- copper(II) selenide (CuSe) (space group Pmmn, no. 59): r2SCAN+D3(BJ) volume of the conventional unit cell (Z = 2) 71.83 Å³
- ScGaAl2N4 (space group R3m, no. 160): LDA volume of the conventional unit cell (hexagonal axes, 24 atoms) 272.8 Å³, volume per atom 11.37 Å³
- Rb2Au2I5Cl (space group Cm): PET-OMat-S (machine-learned potential) volume of the conventional unit cell 858.3 Å³, number of formula units Z 2
- La3CrAl3Ge2 (space group P-62m, no. 189): r2SCAN volume of the conventional unit cell 206.0 Å³, number of atoms in the cell 9
- Cd3SnTe4 (space group I-42m, no. 121): r2SCAN volume of the conventional unit cell (Z = 2) 606.8 Å³
- Cs3KNa2As2 (space group C2/m, no. 12): PBEsol volume of the conventional unit cell 666.9 Å³, number of formula units Z 2
- MgAg2 (space group C2/m, no. 12): EAM (force field) (remark: doubtful: it relaxed to a cell whose proportions differ from the given one's by over 8%) volume of the conventional unit cell (12 atoms) 223.5 Å³, volume per atom 18.62 Å³
- Ca2ZnNAs (space group P21/m, no. 11): r2SCAN volume of the conventional unit cell (Z = 2) 196.6 Å³, volume per atom 19.66 Å³
- Ba2IrAl (space group R3m, no. 160): PET-OMat-S (machine-learned potential) volume of the conventional unit cell (hexagonal axes, 12 atoms) 440.8 Å³
- GdRe6Sn6 (space group P6/mmm, no. 191): PBE+U volume of the conventional unit cell 249.7 Å³, number of atoms in the cell 13
- lithium superoxide (LiO2) (space group Cmc21, no. 36): r2SCAN volume of the conventional unit cell 105.4 Å³, number of atoms in the cell 12, volume per atom 8.780 Å³
- In8AlGaAs10 (space group Cm, no. 8): MACE-MPA-0+D3(BJ) (machine-learned potential) volume of the conventional unit cell 1099 Å³, number of formula units Z 2
- YPtGe2 (space group Cmcm): r2SCAN volume of the conventional unit cell (16 atoms) 313.3 Å³
- BaSr2CaSb2O (space group I4mm, no. 107): MACE-MPA-0 (machine-learned potential) volume of the conventional unit cell 439.3 Å³, number of atoms in the cell 14
- Ga3AlN3P (space group Pm, no. 6): r2SCAN volume of the conventional unit cell (8 atoms) 104.8 Å³
- BaCa2Mg9 (space group R-3m, no. 166): r2SCAN volume of the conventional unit cell (hexagonal axes, 36 atoms) 1033 Å³
- Sr3Sc2O6 (space group Cmcm, no. 63): HSE06 volume of the conventional unit cell (Z = 4) 659.6 Å³, volume per atom 14.99 Å³
- lead fluoroberyllate (PbBeF4) (space group Pnma, no. 62): r2SCAN+rVV10 volume of the conventional unit cell 325.9 Å³, number of atoms in the cell 24, volume per atom 13.58 Å³
- IrAl (space group Pnma, no. 62): r2SCAN volume of the conventional unit cell 116.4 Å³, number of formula units Z 4, volume per atom 14.54 Å³
- Ag6Ni2RhAu3 (space group Cmmm, no. 65): HSE06 volume of the conventional unit cell (24 atoms) 386.2 Å³, volume per atom 16.09 Å³
- Cu2MnTe2 (space group F-43m, no. 216): r2SCAN volume of the conventional unit cell 1743 Å³, number of formula units Z 16, volume per atom 21.79 Å³
- Ba2Eu2SbAsO (space group I4mm, no. 107): r2SCAN+rVV10 volume of the conventional unit cell 418.0 Å³, number of atoms in the cell 14
- CeOF2 (space group P63/mmc, no. 194): r2SCAN volume of the conventional unit cell 96.16 Å³, number of formula units Z 2, volume per atom 12.02 Å³
- LaScAl2O6 (space group P4/mmm, no. 123): PBE volume of the conventional unit cell 103.8 Å³, number of atoms in the cell 10
- Hf4Bi7Sb (space group I-42m, no. 121): OFR2 volume of the conventional unit cell 621.2 Å³, number of atoms in the cell 24
- TiSeCl (space group P21/m, no. 11): r2SCAN+rVV10 volume of the conventional unit cell (6 atoms) 131.3 Å³
- TiVTe (space group F-43m, no. 216): PBE volume of the conventional unit cell (Z = 4) 244.7 Å³, volume per atom 20.39 Å³
- SrCu2P4 (space group Fddd, no. 70): r2SCAN volume of the conventional unit cell 1013 Å³, number of formula units Z 8
- PrTeCl (space group P4/nmm, no. 129): PBEsol volume of the conventional unit cell (6 atoms) 157.1 Å³
- Ba2BiSb2 (space group Immm, no. 71): r2SCAN+rVV10 volume of the conventional unit cell 365.7 Å³, number of formula units Z 2
- hcp strontium: PET-OMAD-S (machine-learned potential) volume of the conventional unit cell (2 atoms) 104.2 Å³
- Ag3Pd2Sn (space group C2, no. 5): TM volume of the conventional unit cell (Z = 2) 199.8 Å³